First-principles data

Crystal & Space group & System & Theory & Mean bond length at the S site for 6-fold coordination [angstrom] & Mean bond length at the Se site for 6-fold coordination [angstrom] \\
\hline
LiGaSeS & P2/c & superlattice, 2/2 stacking & DFT-PBEsol & 2.553 & 2.656 \\